Computed values

derived from G₀W₀@HSE06 run on orthorhombic CsRb2KS4 (space group No. 25) finished: Eg(G0W0) − Eg(HSE06) = 1.45 eV